{"compound": "Hf5ZrN6", "space_group": "C2/m", "method": "r²SCAN", "T_vis of a 10 nm film [%]": 60, "spectral width of the indefinite-permittivity range [eV]": 0.00, "average interband contribution to Im(ε) in the 800–2500 nm range": 12}
{"compound": "Cs3Tl2Br5Cl2", "space_group": "I4/mmm", "method": "r2SCAN+rVV10", "T_vis of a 10 nm film [%]": 86, "spectral width of the indefinite-permittivity range [eV]": 0.49, "average interband contribution to Im(ε) in the 800–2500 nm range": 1.2}
{"compound": "Ca4LaTe5", "space_group": "I4/mmm", "method": "r2SCAN+rVV10", "T_vis of a 10 nm film [%]": 86, "spectral width of the indefinite-permittivity range [eV]": 0.38, "average interband contribution to Im(ε) in the 800–2500 nm range": 3.1}
{"compound": "hexagonal LaCuSb (lanthanum copper antimonide)", "space_group": "P-6m2, No. 187", "method": "r²SCAN", "T_vis of a 10 nm film [%]": 38, "spectral width of the indefinite-permittivity range [eV]": 0.00, "average interband contribution to Im(ε) in the 800–2500 nm range": 5.3}
{"compound": "In5S7", "space_group": "C2/m", "method": "r²SCAN", "T_vis of a 10 nm film [%]": 58, "spectral width of the indefinite-permittivity range [eV]": 0.83, "average interband contribution to Im(ε) in the 800–2500 nm range": 2.3}
{"compound": "hexagonal Sr-Ag compound SrAg2", "space_group": "P6/mmm, No. 191", "method": "r²SCAN", "T_vis of a 10 nm film [%]": 39, "spectral width of the indefinite-permittivity range [eV]": 0.00, "average interband contribution to Im(ε) in the 800–2500 nm range": 17}